Computed values

When rhombohedral SrBa2TeO6 (#148) is calculated with DFT-r2SCAN, the unit cell volume (hexagonal axes, 30 atoms) is 476.1 Å³.
We ran rev-vdW-DF2 on TaSn3S4Te4 (Pm) and found that its volume of the conventional unit cell (Z = 1) is 356.9 Å³ and its volume per atom is 29.74 Å³.
We ran DFT-r2SCAN on tetragonal ZrTiPb2O6 (#123) and found that its unit cell volume is 133.0 Å³ and its number of formula units Z is 1.
When orthorhombic InSbO3 (#33) is calculated with DFT-r2SCAN, the cell volume V is 276.6 Å³, the number of atoms in the cell is 20 and the volume per atom is 13.83 Å³.
When monoclinic Al2CuSrSi (#5) is calculated with DFT-PBEsol (remark: doubtful: it relaxed to a cell whose proportions differ from the given one's by over 8%), the cell volume V (Z = 2) is 188.9 Å³ and the volume per atom is 18.89 Å³.
We ran r²SCAN+rVV10 on rhombohedral Pb3S2Br2 (#166) and found that its conventional cell volume (hexagonal axes, Z = 3) is 625.8 Å³.
We ran DFT-PBEsol on ZnGa2 (Fm-3m) and found that its conventional cell volume is 213.6 Å³ and its number of formula units Z is 4.
We ran DFT-r2SCAN on TaPt5Al (P4/mmm) and found that its cell volume is 110.7 Å³ and its number of formula units Z is 1.
When Chevrel-phase Mo6TmS8 is calculated with DFT-r2SCAN, the unit cell volume (hexagonal axes, Z = 3) is 810.0 Å³.
We ran DFT-PBEsol on orthorhombic Au8TaZr (#65) (remark: doubtful: it relaxed to a cell whose proportions differ from the given one's by over 8%) and found that its unit cell volume (20 atoms) is 348.3 Å³.
We ran DFT-PBEsol on monoclinic LaKC2O6 (#8) and found that its volume of the conventional unit cell is 267.2 Å³ and its number of atoms in the cell is 20.
We ran DFT-HSE06 on tetragonal Al2GaAgCa (#107) and found that its unit cell volume is 201.9 Å³ and its number of formula units Z is 2.